DFT results

[PBEsol] D019 Zr3Al: unit cell volume (Z = 2) = 162.8 Å³